DFT results

BaBi$_2$B$_4$O$_{10}$ (space group P2$_1$/c, #14) by DFT-r2SCAN → conduction-band effective mass 1.40 m_0
Pb$_2$Pa$_2$O$_7$ (space group Cmmm, #65) by DFT-r2SCAN → conduction-band effective mass 1.60 m_0
Na$_2$In$_2$SiGe$_3$O$_{12}$ (space group P1, #1) by DFT-PBEsol → conduction-band effective mass 0.34 m_0
LaZn3P3 (space group Pnma) by DFT-r2SCAN → conduction-band effective mass 0.35 m_0
NaYCoWO$_6$ (space group P2$_1$, #4) by r2SCAN+U → conduction-band effective mass 9.50 m_0
Ba$_3$U$_2$PuO$_9$ (space group Cm, #8) by r2SCAN+U → conduction-band effective mass 1.90 m_0
Sr$_3$AsClBr$_2$ (space group P4/mmm, #123), ε$_{biax}$ = +1% in the (001) plane, all other strains zero by DFT-r2SCAN → conduction-band effective mass 0.41 m_0
Ca2FeAl2HSi4BO16 (space group P-1) by r2SCAN+U → conduction-band effective mass 27.00 m_0
C12H22BN (space group P21) by r2SCAN+rVV10 → conduction-band effective mass 2.60 m_0
Mg$_2$MnHfO$_6$ (space group R3, #146) by r2SCAN+U → conduction-band effective mass 1.70 m_0
KBPO$_4$F (space group Cc, #9) by DFT-r2SCAN → conduction-band effective mass 0.57 m_0
CdZrO3 (space group R-3c) by DFT-r2SCAN → conduction-band effective mass 0.40 m_0